First-principles data

According to r2SCAN, the Sb 3d core level of Al4Sb3As (P-43m) (reference: antimony, in space group 166) has a binding energy from the valence band top of 527.25 eV, a binding energy shift of -0.95 eV, an initial state part of the shift of -1.53 eV and a screening part of the shift of 0.58 eV.
At the HSE06 level, Bi 4f7/2 core-level photoemission in Au<sub>3</sub>Bi<sub>4</sub>La<sub>3</sub> (I-43d) shows a binding energy from the valence band top of 154.98 eV.
According to HSE06, the O 1s core level of LaY7O12 (C2/c) has a binding energy from the valence band top of 525.99 eV.
At the HSE06 level, O 1s core-level photoemission in Ba<sub>2</sub>Bi<sub>2</sub>O<sub>5</sub> (P2<sub>1</sub>/c) shows a binding energy from the valence band top of 526.82 eV.
At the HSE06 level, P 2p3/2 core-level photoemission in AsMgPSi (Cc) shows a binding energy from the valence band top of 127.71 eV.
At the r2SCAN level, O 1s core-level photoemission in 9R-BaO<sub>3</sub>Ru (R-3m) (reference: IrO2, in space group 136) shows a binding energy from the valence band top of 529.05 eV, a binding energy shift of -0.95 eV, an initial state part of the shift of -1.21 eV and a screening part of the shift of 0.26 eV.
At the r2SCAN level, Mg 2p core-level photoemission in spinel GeMg<sub>2</sub>O<sub>4</sub> (reference: magnesium, in space group 194) shows a binding energy from the valence band top of 47.41 eV, a binding energy shift of -2.09 eV, an initial state part of the shift of -4.41 eV and a screening part of the shift of 2.31 eV.
At the HSE06 level, the Al 2p3/2 core level of YAl3N4 (Cm) shows a binding energy from the valence band top of 71.46 eV.
At the r2SCAN level, the Te 3d core level of BiGaTeCl4 (I-4) (reference: NiTe2, in space group 164) shows a binding energy from the valence band top of 571.75 eV, a binding energy shift of -0.87 eV, an initial state part of the shift of -1.88 eV and a screening part of the shift of 1.01 eV.
According to HSE06, the O 1s core level of Ag3PO4 (P-43n) has a binding energy from the valence band top of 528.51 eV.
At the HSE06 level, As 3d5/2 core-level photoemission in As<sub>3</sub>ClO<sub>9</sub>Pb<sub>5</sub> (P6<sub>3</sub>/m) shows a binding energy from the valence band top of 41.11 eV.
At the HSE06 level, S 2p3/2 core-level photoemission in CdS<sub>3</sub>Zn<sub>2</sub> (Cc) shows a binding energy from the valence band top of 160.18 eV.
According to HSE06, Sb 3d5/2 core-level photoemission in CuAu-ordered GaSb<sub>0.5</sub>As<sub>0.5</sub> has a binding energy from the valence band top of 524.85 eV.
According to HSE06, S 2p3/2 core-level photoemission in S<sub>2</sub>Si (P2<sub>1</sub>/c) has a binding energy from the valence band top of 160.36 eV.
At the r2SCAN level, Nb 3d core-level photoemission in α-NbO<sub>2</sub> (I4<sub>1</sub>/a) (reference: niobium, in space group 229) shows a binding energy from the valence band top of 205.06 eV, a binding energy shift of 2.76 eV, an initial state part of the shift of 2.09 eV and a screening part of the shift of 0.68 eV.
According to HSE06, O 1s core-level photoemission in Ga<sub>6</sub>La<sub>4</sub>O<sub>15</sub> (Ima2) has a binding energy from the valence band top of 526.97 eV.
According to HSE06, Al 2p3/2 core-level photoemission in AlLa<sub>3</sub>S<sub>6</sub> (Cmc2<sub>1</sub>) has a binding energy from the valence band top of 72.53 eV.
According to HSE06, W 4f7/2 core-level photoemission in Ba<sub>3</sub>O<sub>9</sub>W<sub>2</sub> (R-3c) has a binding energy from the valence band top of 32.31 eV.
According to HSE06, Ag 3d5/2 core-level photoemission in kesterite Ag<sub>2</sub>Se<sub>4</sub>SiZn has a binding energy from the valence band top of 365.01 eV.
According to r2SCAN, Sr 3d core-level photoemission in O<sub>11</sub>SrTa<sub>4</sub> (P6<sub>3</sub>22) (reference: strontium, in space group 225) has a binding energy from the valence band top of 130.40 eV, a binding energy shift of -3.80 eV, an initial state part of the shift of -5.53 eV and a screening part of the shift of 1.73 eV.
According to r2SCAN, Pt 4f core-level photoemission in 1T-PtS<sub>2</sub> (reference: platinum, in space group 225) has a binding energy from the valence band top of 73.18 eV, a binding energy shift of 2.11 eV, an initial state part of the shift of 1.08 eV and a screening part of the shift of 1.03 eV.
According to r2SCAN, W 4f core-level photoemission in scheelite O<sub>4</sub>SrW (reference: tungsten, in space group 229) has a binding energy from the valence band top of 32.45 eV, a binding energy shift of 1.05 eV, an initial state part of the shift of -1.04 eV and a screening part of the shift of 2.09 eV.
According to r2SCAN, Mg 2p core-level photoemission in ilmenite MgO<sub>3</sub>Ti (reference: magnesium, in space group 194) has a binding energy from the valence band top of 47.38 eV, a binding energy shift of -2.12 eV, an initial state part of the shift of -4.15 eV and a screening part of the shift of 2.03 eV.
At the HSE06 level, O 1s core-level photoemission in α-Mg<sub>2</sub>O<sub>4</sub>Si shows a binding energy from the valence band top of 527.29 eV.